Q: What does HSE06+D3 give for CaMgP2Te3Se3 in P1?
A: The cell volume (10 atoms) is 291.7 Å³.

Q: What does r²SCAN give for Ca3Sc3AlSi2 in Fmmm?
A: The cell volume is 1848 Å³, the number of atoms in the cell is 72 and the volume per atom is 25.66 Å³.

Task: estimate the GGA-PBEsol result for Ga2AlSb3 in I-4m2.
Answer: cell volume 345.9 Å³ and number of atoms in the cell 12

Q: What does HSE06 give for SrBi2O6 in P-31m?
A: The cell volume (9 atoms) is 143.4 Å³.

Task: estimate the GGA-PBEsol result for CdBiP in I212121.
Answer: cell volume (12 atoms) 317.4 Å³ and volume per atom 26.45 Å³

Q: What does r²SCAN give for PbLaSnF7 in Cm?
A: The cell volume is 315.2 Å³, the number of atoms in the cell is 20 and the volume per atom is 15.76 Å³.

Q: What does r²SCAN give for SrSnP2O8 in C2/m?
A: The cell volume (Z = 2) is 319.6 Å³.

Q: What does r²SCAN give for cubic HgTe in F-43m?
A: The cell volume is 284.5 Å³, the number of atoms in the cell is 8 and the volume per atom is 35.56 Å³.

Q: What does B3LYP give for cubic Cs2AgBiBr6?
A: The cell volume (Z = 4) is 1580 Å³ and the volume per atom is 39.49 Å³.

Task: estimate the GGA-PBEsol result for Fr2Na3Cl5 in C2/m.
Answer: cell volume 606.6 Å³, number of formula units Z 2 and volume per atom 30.33 Å³

Task: estimate the r²SCAN result for Li2MgPtTi2O8 in P43212.
Answer: cell volume (56 atoms) 598.6 Å³ and volume per atom 10.69 Å³

Q: What does EAM (force field) give for Au2Ag in P-3m1?
A: The cell volume is 50.63 Å³, the number of atoms in the cell is 3 and the volume per atom is 16.88 Å³.

Q: What does r²SCAN give for LaCu2Si2 in I4/mmm?
A: The cell volume (10 atoms) is 170.3 Å³ and the volume per atom is 17.03 Å³.

Q: What does GGA-PBEsol give for NaBa2O6Br in Fm-3m?
A: The cell volume is 541.8 Å³ and the number of formula units Z is 4.

Task: estimate the MACE-MPA-0 (machine-learned potential) result for TiBiSc2O6 in R32.
Answer: cell volume (hexagonal axes) 383.2 Å³ and number of atoms in the cell 30

Q: What does GGA-PBEsol give for Mg2Cd2ZnS5 in R3m?
A: The cell volume (hexagonal axes) is 541.3 Å³, the number of atoms in the cell is 30 and the volume per atom is 18.04 Å³.

Task: estimate the MACE-MPA-0 (machine-learned potential) result for Ca2PdZnP2 in P-6m2.
Answer: cell volume 121.3 Å³ and number of atoms in the cell 6

Task: estimate the MS-B86bl result for Sc2NiGa in P4/mmm.
Answer: cell volume 70.09 Å³ and number of atoms in the cell 4

Q: What does PET-MAD-S 1.6 (machine-learned potential) give for Fe in Fm-3m?
A: The cell volume (4 atoms) is 39.26 Å³.

Q: What does r²SCAN give for WO3 in P21/c?
A: The cell volume is 213.0 Å³ and the number of formula units Z is 4.

Task: estimate the SevenNet-l3i5 (machine-learned potential) result for VZn3 in Pm-3m.
Answer: cell volume (Z = 1) 56.30 Å³

Task: estimate the r2SCAN+U result for KNi2O4 in R-3m.
Answer: cell volume (hexagonal axes, Z = 6) 525.0 Å³

Task: estimate the HSE06 result for NaTaN2 in R-3m.
Answer: cell volume (hexagonal axes) 142.7 Å³ and number of atoms in the cell 12

Task: estimate the r²SCAN result for ThHf2N3 in P-3m1.
Answer: cell volume 79.44 Å³ and number of atoms in the cell 6